PBEsol+SOC gives ordered In0.25Al0.75As0.25P0.75 (Amm2) a unit-cell volume (16 atoms) of 354.6 Å³ and a volume per atom of 22.16 Å³.
PBEsol gives Hf4N5 (C2/m) a cell volume (Z = 2) of 226.0 Å³ and a volume per atom of 12.55 Å³.
r2SCAN gives CsKLi2Mn4As4 (P4mm) a unit cell volume of 274.9 Å³ and a number of formula units Z of 1.
r²SCAN+SOC gives Ti3W (Cmcm) a unit cell volume (Z = 4) of 264.3 Å³.
PET-OMat-S (machine-learned potential) predicts that ordered Mg2RhSn0.5Ge0.5 (P-6m2) has a conventional cell volume of 149.0 Å³ and a number of atoms in the cell of 8.
r2SCAN predicts that VCrH4 (P4/mmm) has a cell volume V of 38.58 Å³ and a number of atoms in the cell of 6.
r2SCAN gives Sr4PdZn (C2/c) a cell volume V (24 atoms) of 888.2 Å³.
r2SCAN gives SrPdIn (Pnma) a volume of the unit cell of 298.9 Å³ and a number of formula units Z of 4.
PBE gives Ba3Cr8Bi4 (P63mc) a unit cell volume (30 atoms) of 741.6 Å³.
r2SCAN predicts that Cd4Bi2O (I4/mmm) has a unit-cell volume of 333.8 Å³ and a number of atoms in the cell of 14.
PET-OMat-S (machine-learned potential) gives CsVSe3 (C2221) a volume of the conventional unit cell (20 atoms) of 619.1 Å³ and a volume per atom of 30.96 Å³.
HSEsol gives Pd5PbGe (P4/mmm) a unit-cell volume of 111.9 Å³, a number of atoms in the cell of 7 and a volume per atom of 15.99 Å³.
r²SCAN+rVV10 gives ordered Ge0.75Si0.25Te (R3m) a unit-cell volume (hexagonal axes) of 640.6 Å³ and a number of atoms in the cell of 24.
r²SCAN+U predicts that ordered Ba0.25Sr0.75MnO3 (P-6m2) has a unit cell volume (20 atoms) of 239.2 Å³.
PET-OMat-S (machine-learned potential) predicts that LiH (Fm-3m) has a unit cell volume (Z = 4) of 63.83 Å³.
PET-MAD-S 1.6+D3(BJ) (machine-learned potential) gives W2S3Se (Pm) a unit cell volume of 111.2 Å³ and a number of formula units Z of 1.